derived from AMSET without the carriers' screening of phonons (r²SCAN's bands fitted to HSE06's, with spin-orbit coupling), and from the phonons' Boltzmann equation (r²SCAN+U) gives rhombohedral AgCu₃O₂ (space group R3̄m, no. 166) (temperature: 300) a peak figure of merit with electrons at 600 K for the lattice scaled from 300 K of 0.45.
r²SCAN+rVV10 predicts that triclinic AuVSe₃ (space group P1̄, no. 2) (remark: the magnetic order is undecided) has a largest atomic moment of 1.52 μB, a magnetisation of 0.10 T and a size of the spin polarisation at Fermi level of 23 %.
r²SCAN+rVV10 predicts that CoC6O2N6H8 (space group C2/m) has a net moment of 0.13 μB per atom.
r²SCAN+SOC gives p-type conduction in tetragonal BiOSe (space group I4/mmm, no. 139) (remark: The undoped crystal's own electrons and holes change the coefficient by 10 μV/K or more up to 10¹⁹ per cm³ at 600 K and up to 10²⁰ at 900 K, and the second set's often at heavier doping and lower temperature too. Those values, of which some even have their sign reversed, hang on the gap, and on giving electrons and holes the same relaxation time. r2SCAN usually makes a gap too narrow. HSE06 gives these bands a gap of 0.86 eV) a highest power factor over relaxation time (300 K) of 48 ×10¹⁰ W/(m K² s), a highest power factor over relaxation time (600 K) of 85 ×10¹⁰ W/(m K² s) and a highest power factor over relaxation time (900 K) of 110 ×10¹⁰ W/(m K² s).
DFT (r2SCAN) predicts that tetragonal Ni₄Pt₅Ag (space group P4/mmm, no. 123) has a volume of 13.7 Å³ per atom.
PET-OMat-S (machine-learned potential) gives monoclinic Pb₃SSe₂ (space group C2/m, no. 12) a bulk modulus of 48 GPa.
r²SCAN+rVV10 predicts that C14H14CoN2O4 (space group P-1) has an elastic constant (C24) of 9.7 GPa, an elastic constant (C25) of -4.0 GPa, an elastic constant (C26) of 5.0 GPa, an elastic constant (C34) of 33.5 GPa, an elastic constant (C35) of -21.3 GPa and an elastic constant (C36) of -12.9 GPa.
DFT (r2SCAN) gives triclinic BaAl₂GeS₆ (space group P1, no. 1) (300 K) a frequency below which heat is carried (50%) of 38 cm-1 and a frequency below which heat is carried (90%) of 210 cm-1.
r²SCAN+rVV10 predicts that Mo₂GaC(0001) [P6₃/mmc]/Cu₂O(111) [Pn3̄m] has a shortest distance across of 2.03 Å and an interface dipole of 0.30 eV.
DFT (r2SCAN) predicts that Bi7Pt10O24 (space group P1) has a shear modulus of 48 GPa and a Young's modulus of 128 GPa.
hybrid DFT (HSE06) predicts that tetragonal KGaSiS₄ (space group I4̄, no. 82) (ordered, space group I4̄, 33% unlike pairs) has a volume of 26.2 Å³ per atom.
GW (G0W0 from r²SCAN) gives 14H-silicon carbide a computed band gap of 3.04 eV. Experiment gives SiC (hexagonal, P63mc) a band gap of 2.99 eV (indirect).
hybrid DFT (HSE06) predicts that tetragonal Mg₂Y₃Li (space group P4/mmm, no. 123) has a computed band gap of 0.00 eV.
DFT (r2SCAN) predicts that tetragonal AgCuHgSiS₄ (space group I4̄, no. 82) has a net moment of 0.00 μB per atom.
r²SCAN+D3(BJ)-ATM gives trigonal BeCd₂Se₃ (space group P3m1, no. 156) a lowest optical phonon at the zone centre (negative if imaginary) of 21.43 cm⁻¹, a mean electronic relative permittivity of 6.250 and a long-wavelength refractive index (mean over directions) of 2.500.
r²SCAN+U gives Cu3Mg(OH)6Cl2 (space group P-3m1) a shear modulus of 28 GPa and a Young's modulus of 70 GPa.
r²SCAN+SOC predicts that cubic Co₂TaIn (space group Fm3̄m, no. 225) has an orbital moments (spins along a, Co) of 0.055 μB and an orbital moments (spins along a, Ta) of 0.002 μB.
PET-OMat-S+D3(BJ) (machine-learned potential) predicts that triclinic C₆H₄FNO₂ (space group P1, no. 1) (pressure: 2 GPa) has a volume of 8.9 Å³ per atom.
r²SCAN+SOC gives negative charge carriers (e⁻) in cubic Na₂LiAlH₆ (space group Fm3̄m, no. 225) a highest power factor over relaxation time (with a coefficient of at least 100 microvolt per K, 300 K) of 24 ×10¹⁰ W/(m K² s).
HSE06+SOC gives cubic Sr₃LaP₃ (space group P2₁3, no. 198) a undoped Seebeck coefficient (900 K) of 561 μV/K.
r²SCAN+U shifted to the HSE06 gap predicts that CsKWF6 (space group P-31c) has a computed onset above band gap of 4.05 eV, an onset of direct absorption at 10 per μm of 6.47 eV, a direct absorption at 589 nm of 0.00 per μm and an efficiency of an ideal solar cell 0.5 μm thick by direct absorption of 0.2 %.
TM predicts that hexagonal FeGa (space group P6/mmm, no. 191) has a net moment of 0.92 μB per atom.
DFT (r2SCAN) gives tetragonal tantalum arsenide (space group I4₁md, no. 109) a lowest optical phonon at the zone centre (negative if imaginary) of 124.2 cm⁻¹.
r²SCAN+rVV10 predicts that tetragonal MgHg₂CdS₄ (space group I4̄2m, no. 121) has a rms displacement along one axis at 298 K (Mg) of 0.127 Å, a rms displacement along one axis at 298 K (Hg) of 0.177 Å, a rms displacement along one axis at 298 K (Cd) of 0.143 Å and a rms displacement along one axis at 298 K (S) of 0.128 Å.